DFT results

DFT (LDA) predicts that beta-silver(I) molybdate has a unit cell volume (56 atoms) of 745.9 Å³.
DFT-PBEsol predicts that ThPd in Pnma has a unit cell volume of 188.3 Å³, a number of atoms in the cell of 8 and a volume per atom of 23.54 Å³.
DFT-r2SCAN predicts that ZrNiO3 in R-3 has a unit cell volume (hexagonal axes) of 340.8 Å³ and a number of formula units Z of 6.
DFT-PBE gives MnRb3O4 in Cmc21 a unit cell volume of 673.0 Å³ and a number of atoms in the cell of 32.